At the HSE06 level, KRuTeO6 (space group P312) shows a calculated minimum direct band gap of 2.43 eV.

At the r²SCAN level, Cu2MgSiS3Te (space group Cm) shows a volume of 20.6 Å3/atom.

According to r²SCAN, CaBe2Ge2-type GdIr2Si2 has a gadolinium 5d density of states at the Fermi energy per eV per gadolinium atom of 0.55, a gadolinium 4f density of states at the Fermi energy per eV per gadolinium atom of 0.038, an iridium 5d density of states at the Fermi energy per eV per iridium atom of 0.34 and a silicon 3p density of states at the Fermi energy per eV per silicon atom of 0.28.

According to r²SCAN, La5Ir4Sn10 (space group P4/mbm) has an average net Bader charge per La atom of 1.48 e, an average net Bader charge per Ir atom of -1.46 e and an average net Bader charge per Sn atom of -0.16 e.

At the r²SCAN level, Ba8In8O19 (space group Cm) shows a heat of formation of -2.28 eV atom⁻¹.

At the r²SCAN level, La3MgIr (space group P-1) shows a lanthanum 5d occupation number per atom of 2.3, an occupied La 5d band centre relative to E_F of -1.67 eV, a lanthanum 4f occupation number per atom of 0.2, an occupied La 4f band centre relative to E_F of -1.81 eV, an iridium 5d occupation number per atom of 7.9 and an occupied Ir 5d band centre relative to E_F of -2.86 eV.

At the r2SCAN+rVV10 level, orthorhombic Ca2SnO4(111)/tetragonal AgAuF4(101) shows a work per unit area to separate the interface into two free surfaces of 0.968 J/m^2, a minimum interfacial distance of 1.99 Å and an interface dipole (ID) of -1.59 eV.

At the LDA level, MnNiAl2 (space group P4/mmm) shows an electronic density of states near the Fermi level (within about 0.2 eV) of 0.503 states/eV per atom, an average v_F of 3.982 10⁵ m/s, a spin polarization P close to the Fermi level of -22.42 % and a largest local spin magnetic moment μ_spin of 2.209 Bohr magnetons.

According to r²SCAN, CeB12H12 (space group P31c) has a ΔE_hull of 0.0 meV atom⁻¹, a cohesive energy per atom of 4.57 eV atom⁻¹ and a D_calc of 1.92 g/cm3.

According to r2SCAN+rVV10, Eu2BiH (space group P4/nmm) has a saturation magnetization of 1.60 T and a Fermi-level spin polarization of 100 %.

According to PBEsol, MnAl2HfO6 (space group R3) (remark: not the ground state) has a heat of formation of -2.79 eV atom⁻¹.

According to r²SCAN, MnAu5 (space group P-62m) (at 3 gigapascals) has a frequency of the lowest Γ-point optical mode (negative values denote imaginary frequencies) of 52.60 cm⁻¹.